Simulation summary

| crystal | space group | theory | result |
|---|---|---|---|
| BaAg₂SiTe₃Se | Cm, no. 8 | DFT (PBEsol) | cell volume V 469.4 Å³; number of formula units Z 2 |
| LaIr₄Ge₆ | I-42m, no. 121 | r2SCAN meta-GGA | unit cell volume (Z = 2) 400.0 Å³ |
| Sc3N | R-3c | DFT (PBEsol) | unit-cell volume (hexagonal axes, Z = 6) 420.3 Å³ |
| WCl₄ | C2/m, no. 12 | vdW-DF2 | unit-cell volume (20 atoms) 504.2 Å³ |